DFT results

Q: What does r2SCAN meta-GGA give for Sc2CS (R-3m)?
A: The unit cell volume (hexagonal axes, Z = 3) is 183.1 Å³.

Task: estimate the SevenNet-0 (machine-learned potential) result for anatase TiO2 (I41/amd).
Answer: unit-cell volume 140.9 Å³ and number of atoms in the cell 12

Task: estimate the PET-OMat-S (machine-learned potential) result for HfNb2C (P63/mmc).
Answer: unit cell volume (8 atoms) 130.8 Å³ and volume per atom 16.35 Å³

Q: What does r2SCAN meta-GGA give for Pb2ZrTiO6 (Amm2)?
A: The cell volume is 273.7 Å³, the number of atoms in the cell is 20 and the volume per atom is 13.68 Å³.

Q: What does r2SCAN meta-GGA give for Zr2CoNiBi2 (P-4m2)?
A: The volume of the conventional unit cell (6 atoms) is 119.8 Å³.

Q: What does PET-OMAD-S (machine-learned potential) give for CaBe$_2$N$_2$ (I4/mcm)?
A: The cell volume is 205.7 Å³, the number of atoms in the cell is 20 and the volume per atom is 10.29 Å³.

Q: What does PET-MAD-S 1.6+D3(BJ) (machine-learned potential) give for KGaSn (P6$_3$/mmc)?
A: The cell volume V is 190.5 Å³ and the number of formula units Z is 2.

Task: estimate the r2SCAN meta-GGA result for Ca$_5$Si$_4$ (C2/m).
Answer: unit cell volume (Z = 2) 448.7 Å³ and volume per atom 24.93 Å³

Q: What does r2SCAN meta-GGA give for Lu$_2$Mn$_3$NiGe$_4$ (C222) (remark: doubtful)?
A: The unit cell volume (Z = 2) is 338.3 Å³.

Task: estimate the OFR2 result for Mo$_2$RhCo (P4/mmm).
Answer: unit cell volume 53.79 Å³ and number of atoms in the cell 4

Task: estimate the r2SCAN+rVV10 result for Fe$_2$HfSe$_4$ (P$\bar{1}$).
Answer: unit cell volume 1289 Å³ and number of formula units Z 8

Q: What does PET-OMAD-S (machine-learned potential) give for B2 AlIr?
A: The conventional cell volume (Z = 1) is 26.71 Å³.

Task: estimate the r2SCAN meta-GGA result for double perovskite LiNd$_2$OsO$_6$.
Answer: unit cell volume 243.0 Å³ and number of atoms in the cell 20

Task: estimate the GGA-PBE result for CsCl (Pm-3m).
Answer: cell volume V 74.40 Å³ and number of formula units Z 1

Q: What does r2SCAN meta-GGA give for MoGaGe$_2$ (P4$_2$/mnm)?
A: The cell volume V is 301.6 Å³ and the number of formula units Z is 4.

Q: What does r2SCAN meta-GGA give for La$_2$W$_2$C$_3$ (C2/m)?
A: The cell volume (Z = 2) is 235.5 Å³.